DFT results

Within PBEsol, wurtzite gallium(III) arsenide is found to have a unit-cell volume (4 atoms) of 90.77 Å³ and a volume per atom of 22.69 Å³.

Sn4SSe2Te (No. 47) was studied in r2SCAN, where its unit cell volume (8 atoms) equals 220.4 Å³.

CsRbTe3 (Cmc21) was studied in r2SCAN, where its unit cell volume equals 891.3 Å³ and its number of formula units Z equals 4.

Pb4C3Ge (No. 38) was studied in rev-vdW-DF2, where its unit cell volume (16 atoms) equals 372.1 Å³ and its volume per atom equals 23.26 Å³.

Within r2SCAN+rVV10, LiSr2Sn3 (No. 59) is found to have a unit cell volume of 353.5 Å³ and a number of atoms in the cell of 12.

Within PBEsol, V3Al (Pm-3n) is found to have a volume of the conventional unit cell (Z = 2) of 108.1 Å³.

Within PBE, AuAgCd2 (No. 225) is found to have a conventional cell volume of 311.0 Å³ and a number of formula units Z of 4.

Within r2SCAN, CaNiSi (No. 12) is found to have a cell volume V (12 atoms) of 225.7 Å³.

Within LDA, CdZn3O4 (No. 6) is found to have a unit cell volume of 99.41 Å³ and a number of atoms in the cell of 8.

low cristobalite (silicon dioxide) was studied in r2SCAN, where its cell volume equals 172.1 Å³ and its number of atoms in the cell equals 12.

Within rVV10, As4S5 (tetraarsenic pentasulfide) (No. 11) is found to have a unit cell volume (Z = 2) of 458.1 Å³ and a volume per atom of 25.45 Å³.

Sn2SeS3 (P-3m1) was studied in MACE-MPA-0+D3(BJ) (machine-learned potential), where its conventional cell volume equals 275.2 Å³, its number of atoms in the cell equals 12 and its volume per atom equals 22.93 Å³.